Simulation summary

- monoclinic CsK3ZnO3 [Cc]: r2SCAN volume per atom 21.7 Å3/atom
- tetragonal V4Al3 [I4/mmm]: PBEsol+DMFT largest screened d-shell local moment in the paramagnetic phase 0.216 Bohr magnetons, largest unscreened (instantaneous) d-shell local moment 1.901 Bohr magnetons, quasiparticle mass enhancement 1.305
- tetragonal ZnGa2GeN4 [I-42m], thulium substitutional on zinc, Δμ from equilibrium with the host's decomposition products: r2SCAN with HSE06 band edges defect formation energy with E_F halfway between the VBM and CBM 1.23 eV
- monoclinic Rb3VO3S [P21/m]: r2SCAN electric field gradient V_zz at V 4.61 ×10²¹ V/m², asymmetry parameter of the electric field gradient at V 0.18, absolute value of eQV_zz/h at the vanadium nucleus 5.79 MHz, highest zero-field quadrupole resonance frequency of the V nuclei 1.24 MHz, electric field gradient V_zz at S 4.04 ×10²¹ V/m², asymmetry parameter of the electric field gradient at S 0.06
- BaV2O6·H2O [P212121], on the r2SCAN structure: TASK theoretical E_g^dir 3.94 eV
- cubic TaCo4Rh [F-43m]: r2SCAN B_0 231 GPa
- rhombohedral La2Ir7 [R-3m]: r2SCAN elastic shear modulus 65.9 GPa, Young's modulus (Y) 179 GPa, Poisson's ratio (μ) 0.36, theoretical density 16.4 g/cm³, B 210 GPa, universal anisotropy index (5G_V/G_R + K_V/K_R − 6) 0.98
- ThBi [Pm-3m], (111) surface, ending in half a plane of Bi over Th: r2SCAN+rVV10 mean in-plane tensile surface stress 1.2 N/m
- Na2CaCdF6 [P21/c]: r2SCAN convex hull distance ΔE_hull 49 meV atom⁻¹, cohesive energy per atom 4.21 eV per atom, theoretical density 3.69 g/cm³
- (10-17)-oriented rhombohedral MgMnGa2O6 surface [R3], terminated by O over Ga (out of MgGa), O and GaO, from the bulk band edges: HSE06 surface ionization energy 8.79 eV
- monoclinic lithium tetrahydridoberyllate (Li2BeH4) [P21/c]: r2SCAN per-axis rms displacement of Li atoms from equilibrium at 0 K 0.104 angstrom, per-axis rms displacement of Be atoms from equilibrium at 0 K 0.077 angstrom, per-axis rms displacement of H atoms from equilibrium at 0 K 0.148 angstrom
- orthorhombic Ba2PbO2(SO4) [Cmc21], (111) face: r2SCAN surface formation energy 0.36 J/m^2
- C6H21BN3P [Cc]: r2SCAN+rVV10 energy spacing of the two uppermost valence bands 0.00 eV
- rhombohedral ordered CaMg1.5Zn0.5 [R-3m]: r2SCAN absolute value of eQV_zz/h at the magnesium nucleus 1.22 MHz, highest zero-field quadrupole resonance frequency of the Mg nuclei 0.355 MHz, electric field gradient V_zz at Zn 0.24 ×10²¹ V/m², asymmetry parameter of the electric field gradient at Zn 0.00, absolute value of eQV_zz/h at the zinc nucleus 0.705 MHz, highest zero-field quadrupole resonance frequency of the Zn nuclei 0.211 MHz
- monoclinic TiAuP [P21/m], spin-unpolarized: r2SCAN+rVV10 volume per atom 16.1 Å3/atom
- monoclinic C5H6N2OSe [P21/c]: r2SCAN+rVV10 conduction-band effective mass 3.60 mₑ